Calculations on Te₂SeSO₈ [Cm] (+3% biaxial strain in the (010) plane, other dimensions held) with HLE16 yield an average ε∞ of 3.927 and a polarization-averaged long-wavelength refractive index of 1.982.
With r2SCAN+D4, we obtain for AcCuOTe [P4/nmm] an average ε∞ of 7.433 and a polarization-averaged long-wavelength refractive index of 2.726.